First-principles data

thiospinel Sc<sub>2</sub>MnS<sub>4</sub>; AM05+U (remark: other calculations of this phase find no net moment); magnetic moment 5.00 μB per formula unit
Pt<sub>6</sub>Sn<sub>2</sub>P (No. 189); r2SCAN; magnetic moment 0.00 μB per formula unit
EuZnIn<sub>3</sub> (No. 107); r2SCAN+rVV10 (remark: the magnetic order is undecided); magnetic moment 0.00 μB per formula unit
Ba<sub>3</sub>RhVO<sub>7</sub> (No. 107); optB88-vdW; magnetic moment 0.00 μB per formula unit
KRe<sub>8</sub>Te<sub>8</sub>Se<sub>8</sub>Cl<sub>31</sub> (No. 1); HSE06+D3; magnetic moment 0.00 μB per formula unit
NiPd<sub>5</sub>Cu<sub>4</sub> (No. 123); r2SCAN; magnetic moment 0.00 μB per formula unit
Zn<sub>5</sub>TeS<sub>4</sub> (No. 119); r2SCAN; magnetic moment 0.00 μB per formula unit
Rb<sub>2</sub>PdAs<sub>2</sub> (No. 63); r2SCAN+rVV10; magnetic moment 0.00 μB per formula unit
Mn<sub>2</sub>Te<sub>3</sub> (No. 193); HLE17; magnetic moment 7.57 μB per formula unit
Li<sub>3</sub>MgTaO<sub>5</sub> (No. 2); PBE; magnetic moment 0.00 μB per formula unit
Sr3In2 (I4/mmm); r2SCAN; magnetic moment 0.00 μB per formula unit
RhNi (R-3m); PBEsol (remark: doubtful; another spin order may be lower); magnetic moment 1.10 μB per formula unit
FeAg (No. 65); PBEsol (remark: another spin order may be lower); magnetic moment 2.77 μB per formula unit
HoS<sub>2</sub> (No. 14); PBE (remark: 4f moments left out); magnetic moment 0.00 μB per formula unit
MgVSe<sub>2</sub> (No. 51); r2SCAN+rVV10; magnetic moment 0.00 μB per formula unit
CsSrRu<sub>4</sub>As<sub>4</sub> (No. 123); r2SCAN+rVV10; magnetic moment 0.00 μB per formula unit
MnReBr<sub>6</sub> (No. 162); r2SCAN+U+rVV10; magnetic moment 0.00 μB per formula unit
Am<sub>2</sub>O<sub>2</sub>I (No. 12); r2SCAN; magnetic moment 13.0 μB per formula unit
TiO<sub>2</sub> (No. 62); PBE; magnetic moment 0.00 μB per formula unit
Fr2CdSnPo4 (C2, no. 5); r2SCAN+rVV10; magnetic moment 0.00 μB per formula unit
HfTa2Sn (P42/mmc); r2SCAN; magnetic moment 0.00 μB per formula unit
IrSi<sub>3</sub>BAs<sub>4</sub> (No. 1); LDA; magnetic moment 0.00 μB per formula unit
orthorhombic Ca<sub>3</sub>Mn<sub>2</sub>O<sub>7</sub> (No. 36); r2SCAN+U; magnetic moment 0.00 μB per formula unit
SrTiO<sub>3</sub> (No. 46); r2SCAN; magnetic moment 0.00 μB per formula unit
Na<sub>5</sub>MnF<sub>8</sub> (No. 12); r2SCAN; magnetic moment 0.00 μB per formula unit
Na<sub>2</sub>TaWO<sub>6</sub> (No. 155); r2SCAN; magnetic moment 0.00 μB per formula unit
wurtzite BN; r2SCAN; magnetic moment 0.00 μB per formula unit
Cs2MnH6 (Fm-3m, no. 225); PBEsol (remark: another spin order may be lower); magnetic moment 3.00 μB per formula unit
LiPr<sub>2</sub>O<sub>3</sub>H (No. 71); mBEEF (remark: another spin order may be lower); magnetic moment 4.00 μB per formula unit
CoGe (Pm-3m); LDA; magnetic moment 0.55 μB per formula unit
Cs7NaPb8 (Pa-3); r2SCAN+rVV10; magnetic moment 0.00 μB per formula unit
Al<sub>5</sub>As<sub>3</sub>Se<sub>3</sub> (No. 8); r2SCAN; magnetic moment 0.00 μB per formula unit